With r2SCAN+rVV10 with HSE06 band edges, we obtain for a film of tetragonal Sr₄P₂O(101) on tetragonal SnO₂(100), coincidence cell 2 a ΔEv (film relative to the substrate) of 2.98 eV and a ΔEc (film relative to the substrate) of 2.04 eV.
Calculations on a film of orthorhombic Ag₂BaSnSe₄(010) on cubic InP(111)A, coincidence cell 2 with r2SCAN+rVV10 with HSE06 band edges yield a ΔEv (film relative to the substrate) of 1.07 eV and a ΔEc (film relative to the substrate) of 0.556 eV.
With r2SCAN+rVV10 with HSE06 band edges, we obtain for Fm-3m BaF2(111) on I4/mmm Bi2O2Se(101), fit 2 a ΔEv (film relative to the substrate) of -4.37 eV and a ΔEc (film relative to the substrate) of 3.51 eV.
Calculations on a film of rock-salt MgO(100) on tetragonal Ba₂SnO₄(001) with r2SCAN+rVV10 with HSE06 band edges yield a ΔEv (film relative to the substrate) of 0.343 eV and a ΔEc (film relative to the substrate) of 2.61 eV.
Calculations on a film of α-BiTaO₄(010) on cubic MgAl₂O₄(111) with r2SCAN+rVV10 with HSE06 band edges yield a ΔEv (film relative to the substrate) of 0.742 eV and a ΔEc (film relative to the substrate) of -2.31 eV.
Calculations on a film of cubic InAs(111)A on trigonal MgBe₂N₂(0001) with r2SCAN+rVV10 with HSE06 band edges yield a ΔEv (film relative to the substrate) of 1.44 eV and a ΔEc (film relative to the substrate) of -3.70 eV.
Calculations on Pm-3m PbTiO3(110) on Pmc21 InGaN2(100) [wurtzite (11-20)] with r2SCAN+rVV10 with HSE06 band edges yield a ΔEv (film relative to the substrate) of -0.84 eV and a ΔEc (film relative to the substrate) of 0.28 eV.
With r2SCAN+rVV10 with HSE06 band edges, we obtain for R-3m Ba3Nb2O8(0001) on Pmc21 AlInN2(100) [wurtzite (11-20)] a ΔEv (film relative to the substrate) of -2.19 eV and a ΔEc (film relative to the substrate) of 1.48 eV.
With r2SCAN+rVV10 with HSE06 band edges, we obtain for P21/m HfSe3(10-1) on Fm-3m Rb2SnCl6(110) a ΔEv (film relative to the substrate) of 3.38 eV and a ΔEc (film relative to the substrate) of 0.432 eV.
With r2SCAN+rVV10 with HSE06 band edges, we obtain for a film of perovskite GdGaO₃(001) on monoclinic Cu₂GeSe₃(010) (remark: 4f levels left out) a ΔEv (film relative to the substrate) of -3.49 eV and a ΔEc (film relative to the substrate) of 1.85 eV.
With r2SCAN+rVV10 with HSE06 band edges, we obtain for a film of tetragonal SrS₂(112) on rhombohedral Ba₂BiSbO₆(112̄0) a ΔEv (film relative to the substrate) of 1.28 eV and a ΔEc (film relative to the substrate) of 0.95 eV.
With r2SCAN+rVV10 with HSE06 band edges, we obtain for a film of cubic ZnS(100) on orthorhombic Sb₂Se₃(100) a ΔEv (film relative to the substrate) of -0.01 eV and a ΔEc (film relative to the substrate) of 2.06 eV.
Calculations on a film of rhombohedral MgCN₂(112̄0) on triclinic CaGe₂O₅(101̄) with r2SCAN+rVV10 with HSE06 band edges yield a ΔEv (film relative to the substrate) of 1.86 eV and a ΔEc (film relative to the substrate) of 2.22 eV.
Calculations on a film of tetragonal CaO₂(001) on β-ThCl₄(101) with r2SCAN+rVV10 with HSE06 band edges yield a ΔEv (film relative to the substrate) of 1.81 eV and a ΔEc (film relative to the substrate) of 1.84 eV.
With r2SCAN+rVV10 with HSE06 band edges, we obtain for a film of cubic GaP(110) on cubic SiC₂N₄(110) a ΔEv (film relative to the substrate) of 1.78 eV and a ΔEc (film relative to the substrate) of -1.57 eV.
With r2SCAN+rVV10 with HSE06 band edges, we obtain for a film of rhombohedral BiAlO₃(112̄0) on zinc-blende AlSb(110) a ΔEv (film relative to the substrate) of -2.95 eV.
Calculations on a film of rhombohedral SnSb₂Te₄(0001) on tetragonal ZrO₂(101) with r2SCAN+rVV10 with HSE06 band edges yield a ΔEv (film relative to the substrate) of 3.56 eV and a ΔEc (film relative to the substrate) of -1.92 eV.
With r2SCAN+rVV10 with HSE06 band edges, we obtain for a film of cubic K₂Pt(111) on trigonal CaMg₂Bi₂(0001) a ΔEv (film relative to the substrate) of -1.57 eV and a ΔEc (film relative to the substrate) of -0.31 eV.
Calculations on P-4m2 AlInAs2(112) [zincblende (110)] on Ia-3 Lu2O3(110) with r2SCAN+rVV10 with HSE06 band edges yield a ΔEv (film relative to the substrate) of 2.39 eV and a ΔEc (film relative to the substrate) of -1.93 eV.
Calculations on F-43m InAs(110) on Fm-3m BaF2(110) with r2SCAN+rVV10 with HSE06 band edges yield a ΔEv (film relative to the substrate) of 5.06 eV and a ΔEc (film relative to the substrate) of -3.49 eV.
With r2SCAN+rVV10 with HSE06 band edges, we obtain for a film of InSe(0001) (P6₃/mmc) on rhombohedral Ba₂PCl(0001) a ΔEv (film relative to the substrate) of -1.03 eV and a ΔEc (film relative to the substrate) of -1.72 eV.
With r2SCAN+rVV10 with HSE06 band edges, we obtain for a film of tetragonal BaZrN₂(001) on cubic Ge(100) a ΔEv (film relative to the substrate) of -2.18 eV and a ΔEc (film relative to the substrate) of -0.868 eV.
With r2SCAN+rVV10 with HSE06 band edges, we obtain for a film of orthorhombic P(010) on cubic Si(111) a ΔEv (film relative to the substrate) of 0.708 eV and a ΔEc (film relative to the substrate) of -0.0151 eV.
Calculations on a film of orthorhombic Ca₂Si(011) on cubic CdSe(110) with r2SCAN+rVV10 with HSE06 band edges yield a ΔEv (film relative to the substrate) of 1.64 eV and a ΔEc (film relative to the substrate) of 0.93 eV.
Calculations on a film of SnSe(100) (Pnma) on TiO₂(100) (P4₂/mnm) with r2SCAN+rVV10 with HSE06 band edges yield a ΔEv (film relative to the substrate) of 2.87 eV and a ΔEc (film relative to the substrate) of 0.475 eV.
With r2SCAN+rVV10 with HSE06 band edges, we obtain for a film of cubic BaF₂(110) on cubic KCl(110), coincidence cell 2 a ΔEv (film relative to the substrate) of -2.03 eV and a ΔEc (film relative to the substrate) of 0.216 eV.
With r2SCAN+rVV10 with HSE06 band edges, we obtain for a film of fluorite CaF₂(110) on cubic GaN(110) a ΔEv (film relative to the substrate) of -3.74 eV and a ΔEc (film relative to the substrate) of 2.75 eV.
With r2SCAN+rVV10 with HSE06 band edges, we obtain for a film of rhombohedral NaHoS₂(0001) on orthorhombic Ag₂BaSnSe₄(001) (remark: 4f levels left out) a ΔEv (film relative to the substrate) of -0.742 eV and a ΔEc (film relative to the substrate) of 1.50 eV.
With r2SCAN+rVV10 with HSE06 band edges, we obtain for a film of cubic BaSe(100) on rhombohedral AgScO₂(011̄2) a ΔEv (film relative to the substrate) of 1.06 eV and a ΔEc (film relative to the substrate) of 0.205 eV.
With r2SCAN+rVV10 with dielectric-dependent hybrid r2SCAN band edges, we obtain for a film of cubic CdS(100) on chalcopyrite CuAlTe₂(001), coincidence cell 3 (remark: not checked against measurements) a ΔEv (film relative to the substrate) of -1.83 eV and a ΔEc (film relative to the substrate) of -1.46 eV.
With r2SCAN+rVV10 with HSE06 band edges, we obtain for a film of orthorhombic ZnSiN₂(100) on orthorhombic ZnGeN₂(100) a ΔEv (film relative to the substrate) of -0.439 eV and a ΔEc (film relative to the substrate) of 1.18 eV.
Calculations on I222 Ag2BaSnSe4(001) on C2/c BiVO4(010) with r2SCAN+rVV10 with HSE06 band edges yield a ΔEv (film relative to the substrate) of 2.53 eV and a ΔEc (film relative to the substrate) of 0.260 eV.